DFT results

* α-quartz silicon(IV) oxide, pair made of Ga replacing Si and Mg replacing Si: r2SCAN meta-GGA (remark: the host may rearrange around Mg_Si(0)) binding energy (positive if they attract) (Ga_Si(0) + Mg_Si(0) → Ga_Si–Mg_Si(0)) 1.68 eV, binding energy (positive if they attract) (Ga_Si(-1) + Mg_Si(0) → Ga_Si–Mg_Si(-1)) 0.75 eV
* ThB2O5 (C2/c), holes in the valence band: HSE06 + spin-orbit coupling highest power factor over relaxation time (300 K) 26 ×10¹⁰ W/(m K² s), highest power factor over relaxation time (600 K) 45 ×10¹⁰ W/(m K² s)
* La6Al2N (Fm-3m): r2SCAN meta-GGA (remark: metallic, and in good metals electrons carry most of the heat) bulk over shear modulus 1.99, longitudinal sound speed 3.48 km/s, transverse sound speed 1.91 km/s, mean sound speed 2.13 km/s, Debye temperature 207 K, minimum lattice thermal conductivity 0.43 W/(m K)
* Ag3Zn2 (Immm): r2SCAN meta-GGA interband ε2 (0.5 eV) 45, interband ε2 (0.75 eV) 31, interband ε2 (1 eV) 14, interband ε2 (1.25 eV) 6.5, interband ε2 (1.5 eV) 4.6, interband ε2 (2 eV) 5.7
* Ce3ONSe2 (C2/m): r2SCAN meta-GGA magnetic moment 0.43 μB per atom
* tetragonal yttrium dicarbide: DFT (PBEsol) density of states within about 0.4 eV of the Fermi level 0.253 states/eV per atom
* Cd3ZnS3Te (P3m1), uniaxial strain ε = +2% along [11-20]: Stillinger-Weber (force field) energy relative to the unstrained cell 2.802 meV/atom, uniaxial stress, positive in tension 1.719 GPa
* Sr3AlSn3 (C2/m): r2SCAN meta-GGA mean Bader charge (Sr) 1.33 e, mean Bader charge (Al) 0.51 e, mean Bader charge (Sn) -1.50 e
* Mn6FePt (P4/mmm): r2SCAN meta-GGA resistivity times mean free path along worst axis 18.1 ×10⁻¹⁶ Ω m², spin polarisation of current 31 %
* Na2BaSr6Si2S7 (P2_1/m): r²SCANh volume 27.5 Å³ per atom
* lanthanum diarsenide (P2_1/c), 600 K: r²SCAN+rVV10 lattice thermal conductivity within one 100 nm grain (a) 2.0 W/(m K), lattice thermal conductivity within one 100 nm grain (b) 1.5 W/(m K), lattice thermal conductivity within one 100 nm grain (c) 1.8 W/(m K)
* Cs2LaGdS4 (P-3m1): r²SCAN+rVV10 volume 30.7 Å³ per atom
* RbTlGeCl5Br (Imm2): r2SCAN meta-GGA (remark: doubtful) hole mass (harmonic mean over directions) 1.341 m_e
* Hf2ScRh2In3 (Ama2): vdW-DF-C09 (remark: doubtful: it includes the strain energy of another functional's geometry) energy of mixing from Hf3Rh2In3 and Sc3Rh2In3 in the P-62m structure -3.018 meV/atom
* Mg8Pd2Al (C2/m): r2SCAN meta-GGA reflectance (450 nm) 84 %, reflectance (550 nm) 84 %, reflectance (633 nm) 84 %, reflectance (650 nm) 84 %
* MnFe2Ni2 (P4/mmm), (110) surface, slab thickness = 5.2 Å: HSE06 hybrid DFT magnetic moment 2.44 μB per atom
* NiScO(BO3) (Pmc21): r²SCAN+U shear modulus 67.7 GPa, Young's modulus 178 GPa, Poisson ratio 0.32, density 4.17 g/cm³, hydrostatic bulk modulus 161 GPa, universal anisotropy index 0.54
* K3Bi3Te2SSe3 (Cm): r2SCAN meta-GGA lowest optical phonon at the zone centre (negative if imaginary) 35.86 cm⁻¹
* non-crystalline 64.1HfO2–25.4ZrO2–10.5La2O3 (mol%): r²SCAN+rVV10 (remark: a learned potential made the glass; this method failed its lab check; its conductivities tend to be low) Allen-Feldman thermal conductivity at 300 K 0.794 W/(m K), thermal diffusivity at 300 K 0.330 mm²/s
* barium tetrapolyphosphate (P-1), (10-1) surface, Ba termination above Ba and O, from the bulk band edges: HSE06 hybrid DFT surface electron affinity -0.70 eV
* Ag5PdTe6 (C2/m): r²SCAN+rVV10 colour CIELAB (L*) 84, colour CIELAB (a*) -5, colour CIELAB (b*) 40, colour CIELAB (C*) 41
* SrSn3Se4 (R-3m): optB86b-vdW volume 28.3 Å³ per atom
* BaRh (R-3m): r²SCAN+rVV10 colour CIELAB (L*) 71, colour CIELAB (a*) 0.00, colour CIELAB (b*) -5, colour CIELAB (C*) 5
* ScTa4Mn5 (P4/mmm): r2SCAN meta-GGA states at Fermi level with spin-orbit coupling 0.54 per eV per atom, cohesive energy with spin-orbit coupling 5.08 eV/atom
* Na2TiVO5 (Cmc21): HSE06 hybrid DFT sizes of the largest moments within atomic spheres (V) 0.71 μB
* Sr3CaZn4 (P4/mmm): r2SCAN meta-GGA states at the Fermi level per eV per atom of its element (Sr 4d) 0.77, states at the Fermi level per eV per atom of its element (Ca 3d) 0.67, states at the Fermi level per eV per atom of its element (Zn 3d) 0.005
* C13H16N2O3 (P-1): r²SCAN+rVV10 electron effective mass 15.00 electron masses
* BeCN2 (I-42d): r²SCAN shifted to the HSE06 gap onset of direct absorption at 1 per μm 6.26 eV, theoretical onset above band gap 0.46 eV, onset of direct absorption at 10 per μm 6.41 eV, direct absorption at 589 nm 0.00 per μm, efficiency of an ideal solar cell 0.5 μm thick by direct absorption 0.0 %
* Ru2AlGa (P4/mmm): r2SCAN meta-GGA (remark: without LO-TO splitting) highest zone-center phonon 331 cm⁻¹
* rubidium tetraperoxotantalate (I-42m): r2SCAN meta-GGA highest phonon frequency 901 cm-1, mean phonon frequency 308 cm-1, Debye temperature of the mean phonon frequency 590 K, widest phonon gap 299 cm-1, zero point energy 57.2 meV/atom, isochoric specific heat at 298 K 0.423 J/(g K)
* AuIrTe2 (R-3m): r²SCAN+rVV10 (remark: has imaginary modes) most imaginary phonon frequency -21 cm-1, highest phonon frequency 228 cm-1, highest longitudinal phonon frequency at gamma 226 cm-1
* SrTeO3 (Pnma): r2SCAN meta-GGA mean Bader charge (Sr) 1.66 e, mean Bader charge (Te) 2.26 e, mean Bader charge (O) -1.31 e